Simulation summary

According to r2SCAN, orthorhombic ZrFeAl in No. 74 has a bare Drude plasma energy of 3.66 eV, a smallest eigenvalue of the unscreened plasma frequency tensor of 2.91 eV, a lowest bulk plasmon energy of 17.33 eV, a plasmonic quality factor −ε_1/ε_2 at 633 nm of 0.06, an opaque-surface solar absorptance α_sol of 42 % and a luminous transmittance of a 10 nm thick film of 24 %.
According to r²SCAN shifted to the HSE06 gap + SOC, rhombohedral LaSAt in No. 166 has a long-wavelength limit of the optical refractive index n_∞ of 2.33, a clamped-ion dielectric permittivity ε(∞) of 5.42, a RI at 589 nm of 2.48, a zero-frequency electronic birefringence Δn(0) of 0.034, a birefringence at 589 nm of 0.048 and an Abbe value of 11.
At the rVV10 level, a sheet of Ac2SiBr2 in P-3m1 (2 layers) shows a cleavage energy of 0.3 J/m^2.
According to HSE06, Ta on Sn's site next to a vacancy of O in rutile SnO2 in P42/mnm has a (+/3+) charge transition level above the VBM of 2.26 eV and a (+/3+) charge transition level below the CBM of 0.58 eV.
According to r2SCAN, tetragonal Zr5NiSb9 in No. 85 has a single-crystal elastic constant C16 of -22.6 GPa.
According to HSE06 + SOC, cubic GeAs4Se8 in No. 216 has a Seebeck coefficient at zero doping and 600 K with 1/τ(E) ∝ DOS(E) of -690 μV K⁻¹ and a Seebeck coefficient at zero doping and 900 K with 1/τ(E) ∝ DOS(E) of -470 μV K⁻¹.
At the r2SCAN level, tetragonal AcAsS in No. 99 shows an E_form of -1.9 eV/atom.
At the PBEsol level, orthorhombic BaLaTiNbO6 in No. 43 shows a total magnetic moment per atom of 0.0 μB/atom.